compound; symmetry; theory; result
CoCu; P-6m2; PBEsol; "volume of the conventional unit cell (Z = 1) 21.78 Å³; volume per atom 10.89 Å³"
K7Ag5Sb4O16; P2; PBEsol; volume of the conventional unit cell (32 atoms) 490.4 Å³
CsAuCl2; I4/mcm; r2SCAN+rVV10; volume of the conventional unit cell (16 atoms) 518.6 Å³
SrMgSSe; R3m; r²SCAN; "volume of the conventional unit cell (hexagonal axes) 285.6 Å³; number of formula units Z 3"